DFT results

Crystal  Space group  Theory  Phonon cutoff frequency [cm⁻¹]  ⟨ω$_{ph}$⟩ [cm⁻¹]  θ$_{D}$ (from mean phonon frequency) [K]  Maximum phonon gap [cm⁻¹]  Vibrational energy at 0 K [meV/atom]  Specific isochoric heat capacity c$_{v}$ at T = 298 K [J/g·K]
PrOs$_{2}$B$_{2}$  Fddd, no. 70  r2SCAN  786  298  572  139  55.5  0.186